Simulation summary

Calculations on SnNaBr3 (P31c) with r2SCAN+rVV10 yield a unit cell volume of 633.2 Å³ and a number of formula units Z of 4.
With rVV10, we obtain for Al2NP (P3m1) a unit cell volume of 61.70 Å³ and a number of atoms in the cell of 4.
Calculations on ScAgSn (F-43m) with DFT (r2SCAN) yield a unit cell volume of 290.2 Å³ and a number of formula units Z of 4.
With DFT (r2SCAN), we obtain for LiLaGeO4 (I-4) a unit cell volume of 181.9 Å³ and a number of formula units Z of 2.
Calculations on MnCrP (Pnma) with DFT (r2SCAN) yield a unit cell volume of 143.5 Å³ and a number of atoms in the cell of 12.
With DFT (PBEsol), we obtain for Nb2ZrPb3O9 (Cmmm) a unit cell volume (Z = 2) of 405.5 Å³ and a volume per atom of 13.52 Å³.
Calculations on RuNiSnSi (Pmn21) with DFT (PBE) yield a unit cell volume (Z = 2) of 127.7 Å³ and a volume per atom of 15.96 Å³.
Calculations on Ti2Mo2AgCu5 (P4mm) with PET-OMat-S (machine-learned potential) yield a unit cell volume of 143.2 Å³ and a number of formula units Z of 1.
Calculations on B4P3Bi (I-42m) with SOGGA11 yield a unit cell volume of 211.2 Å³ and a number of formula units Z of 2.
Calculations on NiCoHf2 (Fm-3m) with DFT (r2SCAN) yield a unit cell volume (16 atoms) of 253.4 Å³.
With DFT (PBEsol), we obtain for AlGaHgTe2SSe (P1) a unit cell volume of 193.5 Å³, a number of formula units Z of 1 and a volume per atom of 27.64 Å³.
Calculations on Al4SbP3 (P-43m) with PET-MAD-S 1.6 (machine-learned potential) yield a unit cell volume of 180.7 Å³ and a number of atoms in the cell of 8.
With PET-OMat-S (machine-learned potential), we obtain for BAlSb2 (P-4m2) a unit cell volume (Z = 1) of 96.49 Å³.
Calculations on Ta3Se2 (I4/mmm) with r2SCAN+D4 yield a unit cell volume of 196.6 Å³ and a number of formula units Z of 2.
Calculations on InHo3N (Pm-3m) with DFT (r2SCAN) yield a unit cell volume of 107.8 Å³ and a number of formula units Z of 1.
Calculations on VMgSi2O6 (P21/c) with r2SCAN+U yield a unit cell volume of 427.6 Å³ and a number of formula units Z of 4.
With hybrid DFT (HSE06), we obtain for Sn2ZnBeAs4 (I-4) a unit cell volume of 379.5 Å³ and a number of formula units Z of 2.
Calculations on cubic Laves phase Al2Y with DFT (PBE) yield a unit cell volume (Z = 8) of 488.1 Å³.
With hybrid DFT (HSE06), we obtain for Zn3Ca2TeS4 (I-4m2) a unit cell volume of 513.8 Å³ and a number of atoms in the cell of 20.
Calculations on Ba6ZrS8 (Fm-3m) with r2SCAN+rVV10 yield a unit cell volume of 1962 Å³ and a number of formula units Z of 4.
With hybrid DFT (HSE06), we obtain for In2Ga2AlAs5 (I-4m2) a unit cell volume of 500.7 Å³ and a number of formula units Z of 2.
With r2SCAN+SOC, we obtain for LiGaSSe (I212121) a unit cell volume of 345.2 Å³ and a number of formula units Z of 4.
Calculations on Zn5TeSe4 (Immm) with DFT (r2SCAN) yield a unit cell volume (20 atoms) of 395.4 Å³.
With hybrid DFT (HSE06), we obtain for Bi2Ge2O7 (Fd-3m) a unit cell volume of 1042 Å³ and a number of atoms in the cell of 88.
Calculations on Co2AgLiO4 (P63/mmc) with r2SCAN+U yield a unit cell volume (Z = 2) of 150.7 Å³.
Calculations on AlCu (P4/mmm) with PBE+D3(BJ) yield a unit cell volume of 25.74 Å³ and a number of atoms in the cell of 2.
Calculations on Pt2SnSe6 (P-3m1) with r2SCAN+D3(BJ)+SOC yield a unit cell volume (Z = 1) of 205.4 Å³.
Calculations on Ir2MgSi4O12 (P-1) with r2SCAN+rVV10 yield a unit cell volume of 225.5 Å³, a number of atoms in the cell of 19 and a volume per atom of 11.87 Å³.
Calculations on ZnSe (P63/mmc) with DFT (LDA) yield a unit cell volume (Z = 2) of 72.10 Å³.
With hybrid DFT (HSE06), we obtain for Zn6CoIr (Pmm2) a unit cell volume of 107.2 Å³ and a number of atoms in the cell of 8.
Calculations on Zn2CdS3 (Cmc21) with DFT (PBEsol) yield a unit cell volume (Z = 4) of 502.2 Å³.
Calculations on In2AgSrGe (I4mm) with hybrid DFT (HSE06) yield a unit cell volume of 251.0 Å³, a number of formula units Z of 2 and a volume per atom of 25.10 Å³.